* CoCu$_{3}$Al$_{6}$ (space group P3m1): DFT-r2SCAN unit cell volume (Z = 1) 141.8 Å³
* Co2Ni2Ag (space group R-3m): PET-OMat-S (machine-learned potential) unit cell volume (hexagonal axes, 15 atoms) 184.8 Å³, volume per atom 12.32 Å³
* Nb$_{3}$C$_{2}$ (space group P4/mbm): PET-OMAD-S (machine-learned potential) unit cell volume (10 atoms) 118.1 Å³, volume per atom 11.81 Å³
* Ta4WC2N3 (space group P3m1): DFT-HSE06 unit cell volume 107.5 Å³, number of atoms in the cell 10, volume per atom 10.75 Å³
* InGa$_{2}$P$_{2}$Sb (space group Cm): DFT-r2SCAN unit cell volume (24 atoms) 597.2 Å³, volume per atom 24.88 Å³
* PbGe3Si2N8 (space group R-3m): DFT-PBEsol unit cell volume (hexagonal axes) 429.6 Å³, number of atoms in the cell 42
* WB$_{4}$ (space group P6$_{3}$/mmc): DFT (LDA) unit cell volume 80.09 Å³, number of atoms in the cell 10
* BaAu$_{2}$Si$_{2}$ (space group P4/nmm): DFT-r2SCAN unit cell volume (10 atoms) 213.4 Å³
* CaScInCl$_{6}$ (space group P-31c): r2SCAN+rVV10 unit cell volume (Z = 2) 526.7 Å³, volume per atom 29.26 Å³
* Ti$_{4}$Sn$_{2}$CN (space group P-3m1): DFT-PBEsol unit cell volume (Z = 1) 114.6 Å³, volume per atom 14.32 Å³
* BaCu$_{2}$TiO$_{3}$Se (space group P1): DFT-PBEsol unit cell volume 132.8 Å³, number of formula units Z 1, volume per atom 16.60 Å³
* MoCo8 (space group I4/mmm): PET-OMat-S (machine-learned potential) unit cell volume (Z = 2) 201.7 Å³
* LaMg$_{2}$As$_{2}$ (space group C2/m): PET-MAD-S 1.6 (machine-learned potential) unit cell volume 242.1 Å³, number of atoms in the cell 10
* MnFeNi6 (space group P4/mmm): DFT-PBE unit cell volume (8 atoms) 90.06 Å³
* GaAlSe$_{3}$ (space group Cc): RPBE+D3 unit cell volume 504.2 Å³, number of atoms in the cell 20, volume per atom 25.21 Å³
* PbCu$_{2}$HgTe$_{4}$ (space group I-42m): r2SCAN+rVV10 unit cell volume (Z = 2) 489.1 Å³, volume per atom 30.57 Å³
* Ti$_{3}$Nb$_{2}$VN$_{6}$ (space group Amm2): DFT-PBE unit cell volume 235.8 Å³, number of atoms in the cell 24, volume per atom 9.826 Å³
* MgNiPI (space group Pmm2): MACE-MPA-0 (machine-learned potential) unit cell volume 100.4 Å³, number of formula units Z 1, volume per atom 25.10 Å³
* ZnHfN$_{2}$ (space group P3m1): PET-OMat-S (machine-learned potential) unit cell volume (Z = 1) 49.05 Å³
* Ti$_{2}$WNi (space group Fm-3m): DFT-PBEsol unit cell volume (16 atoms) 227.4 Å³
* Sc2InN3 (space group P-3m1): SevenNet-0 (machine-learned potential) unit cell volume (Z = 1) 71.25 Å³
* Ge$_{3}$As$_{2}$Sb (space group C2/m): PET-OMat-S+D3(BJ) (machine-learned potential) unit cell volume 582.9 Å³, number of atoms in the cell 24
* B20 CoSi (space group P2$_{1}$3): DFT (LDA) unit cell volume (8 atoms) 82.39 Å³
* Bi$_{2}$CdO$_{4}$ (space group I4$_{1}$/amd): DFT-r2SCAN unit cell volume (Z = 16) 1982 Å³
* Mg$_{4}$AgZn (space group I422): DFT-r2SCAN unit cell volume (12 atoms) 238.7 Å³, volume per atom 19.89 Å³
* Ta$_{2}$CdC (space group R-3m): DFT-r2SCAN unit cell volume (hexagonal axes) 370.8 Å³, number of atoms in the cell 24, volume per atom 15.45 Å³
* Ca$_{3}$Pd$_{4}$Al$_{4}$ (space group Immm): DFT-r2SCAN unit cell volume 426.6 Å³, number of atoms in the cell 22, volume per atom 19.39 Å³
* SrAg$_{4}$ (space group I4/mmm): vdW-DF3-opt2 unit cell volume 229.3 Å³, number of atoms in the cell 10
* Li$_{2}$CaHfF$_{8}$ (space group I-4): DFT-PBE unit cell volume 284.2 Å³, number of atoms in the cell 24
* NaCu$_{3}$O$_{2}$ (space group R-3m): DFT-PBEsol unit cell volume (hexagonal axes) 259.4 Å³, number of formula units Z 3, volume per atom 14.41 Å³
* B11 TiAu (space group P4/nmm): DFT-HSE06 unit cell volume (4 atoms) 66.83 Å³
* BaSr3Hg2Bi4 (space group Cm): DFT-PBEsol unit cell volume (20 atoms) 714.7 Å³